First-principles data

Ca5MnO6 in C2/m, no. 12 / r2SCAN meta-GGA / D_calc 3.67 g/cm3 / energy relative to competing phases 25 meV atom⁻¹ / cohesive energy 5.53 eV atom⁻¹
SrIr2Ge2 in I4/mmm / r2SCAN meta-GGA / phonon cutoff energy 31 meV
YMn2C2 in Fddd, no. 70 / r2SCAN meta-GGA / Vzz(C) -1.62 ×10²¹ V/m² / carbon electric field gradient (EFG) asymmetry parameter 0.91
YSc4S5 in Immm, no. 71 / r2SCAN meta-GGA / interband ε2 at 3 eV 1.1 / interband ε2 at 5 eV 4.4
PtIn8O8 in Fm-3m, no. 225, hole transport / HSE06 + SOC / thermopower S with 1e+18 carriers/cm³ at 600 K 798 μV K⁻¹ / thermopower S with 1e+19 carriers/cm³ at 600 K 600 μV K⁻¹ / thermopower S with 1e+20 carriers/cm³ at 600 K 401 μV K⁻¹ / thermopower S with 1e+21 carriers/cm³ at 600 K 198 μV K⁻¹
CaSc2Ni3 in P4/mmm, no. 123 / r2SCAN meta-GGA / first-neighbor distance r(Sc–Ni) 2.63 Å / first-neighbor distance r(Ca–Ni) 3.05 Å
CsK2GaBi2 in Ibam, no. 72 / r2SCAN+rVV10 / theoretical energy band gap 0.35 eV
NiAs-type PtSb / PBEsol + SOC / superconducting pairing gap 0.24 meV / spread in the pairing gap Δ 77 % / London penetration depth λL 41 nm / SC coherence length (ξ) 420 nm / Sommerfeld constant γ including the electron-phonon factor (1 + λ) 3.6 mJ/(K² mol of formula units) / N_↑(EF) + N_↓(EF) 0.47 per eV per atom